Task: estimate the DFT-HSE06 result for BiIn2Se4 (space group I4/m).
Answer: largest unsigned sphere-projected magnetic moment among bismuth sites 0.38 μB

Task: estimate the DFT-HSE06 result for Sr2YWO6 (space group C2/m).
Answer: largest unsigned sphere-projected magnetic moment among tungsten sites 0.41 μB

Task: estimate the DFT-HSE06 result for AgCaGe2O6 (space group C2/c).
Answer: largest unsigned sphere-projected magnetic moment among silver sites 0.47 μB and largest unsigned sphere-projected magnetic moment among oxygen sites 0.12 μB

Q: What does DFT-HSE06 give for Cl9Cr2MnRb3 (space group P-3m1)?
A: The largest unsigned sphere-projected magnetic moment among manganese sites is 4.48 μB and the largest unsigned sphere-projected magnetic moment among chromium sites is 3.52 μB.

Q: What does DFT-HSE06 give for CeCl6Cs2K (space group Fm-3m)?
A: The largest unsigned sphere-projected magnetic moment among cerium sites is 0.98 μB.

Q: What does DFT-HSE06 give for AlMo3O14Sr6 (space group C2)?
A: The largest unsigned sphere-projected magnetic moment among molybdenum sites is 1.32 μB.

Q: What does DFT-HSE06 give for beta-chromium arsenate?
A: The largest unsigned sphere-projected magnetic moment among chromium sites is 2.43 μB.

Task: estimate the DFT-HSE06 result for Cl8Co2KSb (space group R-3).
Answer: largest unsigned sphere-projected magnetic moment among cobalt sites 2.56 μB